Computed values

crystal & symmetry & theory & remark & result \\
\hline
La2AsSe & P4/mmm & PET-OMat-S (machine-learned potential) & - & unit cell volume (4 atoms) 116.0 Å³; volume per atom 29.00 Å³ \\
MgTiCu4 & F-43m, cubic & SCAN & - & conventional cell volume (Z = 4) 317.8 Å³ \\
VGeSi & Fdd2, orthorhombic & PBEsol & - & unit-cell volume 322.3 Å³; number of formula units Z 8; volume per atom 13.43 Å³ \\
sodium hydride (NaH) & Fm-3m, cubic & PBEsol & - & cell volume (Z = 4) 110.0 Å³ \\
cryolite-type sodium hexafluoronickelate(III) & - & r²SCAN & - & unit-cell volume (Z = 2) 237.0 Å³; volume per atom 11.85 Å³ \\
Mn2VI6 & Pnnm, orthorhombic & r²SCAN+U+rVV10 & - & unit cell volume (18 atoms) 592.4 Å³; volume per atom 32.91 Å³ \\
Ta2CrRu & Fm-3m, cubic & HSE06 & - & cell volume 241.5 Å³; number of formula units Z 4 \\
barium carbide (BaC2) & I4/mcm, tetragonal & r²SCAN & - & cell volume (Z = 4) 239.3 Å³ \\
Ag2S3 & R-3m & rVV10 & - & unit cell volume (hexagonal axes) 282.0 Å³; number of formula units Z 3; volume per atom 18.80 Å³ \\
CeN & Fm-3m & LDA & - & unit cell volume (Z = 4) 122.0 Å³ \\
silver orthovanadate (Ag3VO4) & C2/c, monoclinic & r²SCAN & - & unit cell volume (Z = 4) 462.4 Å³; volume per atom 14.45 Å³ \\
NiHf31O64 & Cmm2, orthorhombic & r²SCAN & - & unit-cell volume 2131 Å³; number of atoms in the cell 192; volume per atom 11.10 Å³ \\
CoCuAg2 & P4/mmm, tetragonal & EAM (force field) & - & conventional cell volume (4 atoms) 58.32 Å³; volume per atom 14.58 Å³ \\
Ni2InCuSn4 & P-3m1, trigonal & r²SCAN & - & volume of the unit cell (8 atoms) 158.0 Å³ \\
Mg4SiGeSe8 & F-43m, cubic & PET-MAD-S 1.6 (machine-learned potential) & - & unit-cell volume 1265 Å³; number of formula units Z 4 \\
GeC4F3 & P2, monoclinic & r²SCAN+rVV10 & - & unit cell volume 185.3 Å³; number of atoms in the cell 16; volume per atom 11.58 Å³ \\
Sc3MgN & C2/m, monoclinic & r²SCAN & - & volume of the unit cell 380.6 Å³; number of formula units Z 4 \\
Ca2ZrO4 & Pbam, orthorhombic & r²SCAN+rVV10 & - & volume of the unit cell (14 atoms) 183.5 Å³ \\
FeCo2Ga4 & I4/mmm & HSE06 & doubtful & volume of the conventional unit cell 188.2 Å³; number of atoms in the cell 14 \\
Y3Ir7Zn2 & R-3m, rhombohedral & r²SCAN & - & cell volume V (hexagonal axes, Z = 3) 622.1 Å³ \\
Fe19Ga9O40 & C2 & r²SCAN+U & - & conventional cell volume 1463 Å³; number of formula units Z 2 \\
Lu2CdO4 & Fd-3m & r²SCAN & - & volume of the unit cell (Z = 8) 818.7 Å³ \\
CO2 & P42/mnm & optB88-vdW & - & cell volume (6 atoms) 81.48 Å³ \\
BaGa2Se4 & Cccm, orthorhombic & r²SCAN+D4 & - & volume of the unit cell (Z = 4) 807.1 Å³ \\